With DFT (r2SCAN), we obtain for monoclinic KSc₂InS₄ [#10] a cell volume of 182.6 Å³ and a number of formula units Z of 1. Calculations on Sr2AgAuP2 [P-6m2] with DFT (r2SCAN) yield a cell volume (6 atoms) of 139.3 Å³. With DFT-PBEsol, we obtain for trigonal HgZn₂SeTe₂ [#156] a cell volume of 169.0 Å³ and a number of formula units Z of 1. Calculations on trigonal WMo₂N₃ [#164] with DFT-PBE yield a cell volume of 121.0 Å³ and a number of formula units Z of 2.